rhombohedral Ba4N2IF (R-3m, #166), temperature: 300
functional: PET-OMAD, anharmonic (SCPH), at 300 K (on a structure that the potential relaxed and DFT didn't)
volume at 300 K by SCPH in a learned potential: 26.97 Å³ per atom
vibrational entropy at 300 K by SCPH in a learned potential: 334.4 J/(mol K)

tetragonal CoBe2 (I4/mmm, #139), temperature: 300
functional: PET-OMAD, anharmonic (SCPH), at 300 K (on a structure that the potential relaxed and DFT didn't)
volume at 300 K by SCPH in a learned potential: 8.39 Å³ per atom
vibrational entropy at 300 K by SCPH in a learned potential: 45.6 J/(mol K)

CrThP2O8 (P-1), temperature: 300
functional: PET-OMat, anharmonic (SCPH), at 300 K, on a structure that the potential relaxed and DFT didn't
volume at 300 K by SCPH in a learned potential: 12.02 Å³ per atom
vibrational entropy at 300 K by SCPH in a learned potential: 212 J/(mol K)

tetragonal CsAl2OF5 (I-4m2, #119), temperature: 300
functional: PET-MAD, anharmonic (SCPH), at 300 K, on a structure that the potential relaxed and DFT didn't
volume at 300 K by SCPH in a learned potential: 13.31 Å³ per atom
vibrational entropy at 300 K by SCPH in a learned potential: 185.4 J/(mol K)

triclinic PbBiO2F (P-1, #2), temperature: 300
functional: PET-MAD, anharmonic (SCPH), at 300 K, on a structure that the potential relaxed and DFT didn't
volume at 300 K by SCPH in a learned potential: 18.01 Å³ per atom
vibrational entropy at 300 K by SCPH in a learned potential: 165.0 J/(mol K)

hexagonal Ca4Cu3In2P5 (P-6m2, #187), temperature: 300
functional: PET-MAD, anharmonic (SCPH), at 300 K, on a structure that the potential relaxed and DFT didn't
volume at 300 K by SCPH in a learned potential: 20.88 Å³ per atom
vibrational entropy at 300 K by SCPH in a learned potential: 431 J/(mol K)

orthorhombic BaCu2Te2 (Pnma, #62), temperature: 300
functional: PET-MAD, anharmonic (SCPH), at 300 K, on a structure that the potential relaxed and DFT didn't
volume at 300 K by SCPH in a learned potential: 26.14 Å³ per atom
vibrational entropy at 300 K by SCPH in a learned potential: 227.0 J/(mol K)